r²SCAN run on Zr4CN (C2/m) finished: energy of formation = -1.02 eV per atom
r²SCAN run on Zr3Ti2Si3 (P63/mcm), (11-20) surface finished: surface energy = 2.39 J/m²
HSE06 run on In8N3P2As3 (Pm), point defect Se(P) (site 2 of 2), 1 out of 4 (remark: doubtful: it includes the strain energy of another functional's geometry) finished: substitution energy = -1.01 eV
r²SCAN run on ZnCu2O4 (I4_1/a) finished: gap slope with pressure = 6.7 meV/GPa, calculated gap slope with log volume = -1.04 eV, calculated least direct gap slope with log volume = -0.33 eV, hydrostatic bulk modulus = 155 GPa
DD-RSH-CAM run on K2CdO2 (I4/mmm) finished: calculated smallest direct gap = 4.772 eV
PBEsol run on CsS3Cl (R3m) (remark: doubtful) finished: hole mass (harmonic mean over directions) = 7.543 m_e
revTPSS run on GaBaBO4 (Pnma), same cell size and shape as PbGaBO4 finished: hole mass (harmonic mean over directions) = 2.288 m_e
r²SCAN run on CuAs2O4 (copper(II) metaarsenite) (P4_2/mbc) finished: electrons per atom (filled shells, O 2p) = 5.0, band centre from the valence band top (filled shells, O 2p) = -3.98 eV
r²SCAN run on Mo2CeSi2C (P4/mmm) finished: largest spin moment within a sphere = 0.70 μB
PET-OMat-S (machine-learned potential) run on Fe4SbAs (Imma) finished: volume = 14.6 Å³ per atom
r2SCAN+rVV10 run on Li2BeI4 (I-42m) finished: hole mass (in the ab plane) = 1.5 m_e, hole mass (along c) = 1.1 m_e
r2SCAN shifted to the HSE06 gap run on CeBaTl2F8 (Pmmm) finished: refractive index at long wavelengths = 1.77, electronic permittivity = 3.15, refractive index at 589 nm = 1.93, birefringence at long wavelengths = 0.055, birefringence at 589 nm = 0.147, onset of direct absorption at 1 per μm = 2.30 eV